{"compound": "Al1 Ga1 Mg1 Se4", "space_group": "I-4", "method": "r2SCAN+rVV10", "constant-volume heat capacity at 50 K [J/(mol K)]": 52.5, "constant-volume heat capacity at 100 K [J/(mol K)]": 100.8, "constant-volume heat capacity at 200 K [J/(mol K)]": 145.6, "constant-volume heat capacity at 298 K [J/(mol K)]": 160.3, "constant-volume heat capacity at 600 K [J/(mol K)]": 170.8, "constant-volume heat capacity at 1000 K [J/(mol K)]": 172.9}
{"compound": "copper (Cu)", "space_group": "R-3m", "method": "PET-OMAD-S (machine-learned potential)", "entropy at 298.15 K [J/(mol K)]": 31.90, "experiment": "Cu (Fm-3m): standard entropy 33.2 J/(mol K) (298 K)"}